When Tl2InVF6 (space group P-1) is calculated with r2SCAN+U, the E_hull is 46 meV/atom, the crystal density is 6.40 g/cm3 and the DFT+SOC formation energy is -2.389 eV per atom. We ran r2SCAN+rVV10 on Mn3Co (space group Pm-3m) (remark: doubtful) and found that its V/N is 10.2 Å³ per atom. When Cd4ZnSe5 (space group R3m) is calculated with r2SCAN and r2SCAN+rVV10, the largest component of the Pockels tensor is 4.62 pm/V, the maximum electro-optic figure of merit n³r is 78.0 pm/V and the largest n³r divided by the dielectric constant along the field is 8.01 pm/V. We ran B3LYP on B1 ThC and found that its V/N is 19.9 Å³ per atom. We ran r2SCAN+U on Ba5V5O14 (space group C2) and found that its NV (300 K) is 7.8e+19 per cm³, its energy offset ΔE to the next same-spin valence band is 0.06 eV and its energy offset to the valence-band maximum of the other spin channel is 2.20 eV. We ran r2SCAN + SOC on holes in chalcopyrite MgGeAs2 and found that its S (600 K, doping 1e+18 cm⁻³) is 550 μV K⁻¹, its S (600 K, doping 1e+19 cm⁻³) is 360 μV K⁻¹, its S (600 K, doping 1e+20 cm⁻³) is 203 μV K⁻¹ and its S (600 K, doping 1e+21 cm⁻³) is 90 μV K⁻¹. We ran r²SCAN on Y3PtAl3Ge2 (space group P-62m) and found that its B0 is 98 GPa. In experiments on CaO2 (I4/mmm), the formation enthalpy is -652.7 kJ/mol (298 K). We ran HSE on CaO2 (space group Cmcm) and found that its formation energy is -1.94 eV per atom. We ran r²SCAN on Mg2InSbO6 (space group R3) and found that its static relative permittivity is 10.5. When ScPd4Pt (space group Cmmm) is calculated with r²SCAN, the average volume of scandium atoms by Bader partitioning is 9.5 Å^3, the average volume of palladium atoms by Bader partitioning is 16.0 Å^3 and the average volume of platinum atoms by Bader partitioning is 19.2 Å^3. We ran r²SCAN on HfZr2Ni4Bi2Sb2 (space group I-42m) and found that its hafnium phonon band centre is 126 cm-1, its zirconium phonon band centre is 178 cm-1, its nickel phonon band centre is 193 cm-1, its bismuth phonon band centre is 109 cm-1 and its antimony phonon band centre is 138 cm-1. When Na2CeCdO4 (space group P2/m) (T = 300 K) is calculated with r²SCAN, the phonon frequency at 50% of cumulative κ_lat (grain size 100 nm) is 76 cm-1 and the phonon frequency at 90% of cumulative κ_lat (grain size 100 nm) is 264 cm-1. When Bi incorporated on the Te sublattice in Sc2Se2Te (space group Immm) (substituted fraction x = 1/9) is calculated with HSE, the substitutional energy is 2.11 eV. We ran r²SCAN on YPd6Zn6 (space group Immm) and found that its lightness (L*) is 80, its color coordinate a* is 4, its yellowness (b*) is 3 and its chroma in the CIE L*a*b* colour space is 5. We ran r²SCAN on MgZrRh2 (space group P4/mmm) and found that its Zr 4d orbital occupancy per atom is 2.9, its normalized first moment of the occupied Zr 4d projected density of states about EF is -3.17 eV, its Rh 4d orbital occupancy per atom is 8.5 and its normalized first moment of the occupied Rh 4d projected density of states about EF is -2.83 eV. We ran r2SCAN + SOC on electrons in Y3InO6 (space group R-3) and found that its S (300 K, doping 1e+18 cm⁻³) is -396 μV K⁻¹, its S (300 K, doping 1e+19 cm⁻³) is -206 μV K⁻¹ and its S (300 K, doping 1e+20 cm⁻³) is -65 μV K⁻¹.